r2SCAN run on CaAuZnAl2 in I4mm finished: N(EF) = 0.37 per eV per atom
HSE06 run on potassium lithium iridium hydride K2LiIrH6 in P-3m1 finished: calculated bandgap = 4.63 eV
r2SCAN run on amorphous Sc0.6Ti0.4O1.7 on 4H-SiC (remark: a learned potential made the glass) finished: mass density of the insulator = 3.52 g/cm³, ion-clamped dielectric constant of the insulator = 4.29
r2SCAN+D3(BJ) run on C3H6S in P21/c finished: mean distance between the S site and its first-shell neighbors = 1.623 angstrom
HSE06 run on CdZn4Te4Se in Imm2, (010) surface, ending in Te over Zn and Zn, from the bulk band edges finished: surface electron affinity (EA) = 3.68 eV
r2SCAN+rVV10 run on silver zinc tin telluride Ag2ZnSnTe4 in I-4 finished: avg. on-site spring constant k of Ag = 52 N/m, avg. on-site spring constant k of Zn = 83 N/m, avg. on-site spring constant k of Sn = 145 N/m, avg. on-site spring constant k of Te = 111 N/m
r2SCAN run on calcium platinum zinc germanide Ca2Pt4Zn3Ge in P-4m2 finished: free-carrier plasma frequency = 4.42 eV, vF,rms = 6.42 ×10⁵ m/s, product of electrical resistivity ρ and carrier mean free path λ = 16.7 ×10⁻¹⁶ Ω m², lowest free-carrier plasma energy = 3.37 eV, max. plasma freq. = 4.87 eV, product of resistivity and electron mean free path along the most favourable axis = 13.9 ×10⁻¹⁶ Ω m²
PBEsol run on Ni-Pd-Sn compound NiPdSn8 in C222 finished: mean density of states in a window of roughly ±0.4 eV centred on EF = 0.404 states/eV per atom, mixing energy relative to PdSn4 and NiSn4 in the Ccce structure = -0.376 meV/atom